* perovskite yttrium scandate: PBE cell volume V 249.6 Å³, number of formula units Z 4, volume per atom 12.48 Å³